Computed values

plutonium tungsten oxide PuWO6 in No. 148
functional: r2SCAN+U
lowest optical phonon frequency: 115 1/cm

calcium tantalum molybdenum oxide Ca2TaMoO6 in No. 14
functional: r2SCAN+U
lowest optical phonon frequency: 93 1/cm